Computed values

* AsCoPd (#62): PBE E_form -0.29 eV atom⁻¹